DFT results

tetragonal Mn$_2$Ir$_5$SiB$_2$ (P4/mbm) / r2SCAN meta-GGA / formation energy per atom -0.55 eV/atom
AuIn (Pnma) / r2SCAN meta-GGA / formation energy per atom -0.26 eV/atom; vs lab value: AuIn (phase not stated): formation enthalpy -10.8 kcal/mol (298.15 K)
Hf5NbRh4 (P4/mmm) / DFT (PBEsol) / formation energy per atom -0.68 eV/atom
CdHF3 (P21/c) / r2SCAN meta-GGA / formation energy per atom -2.15 eV/atom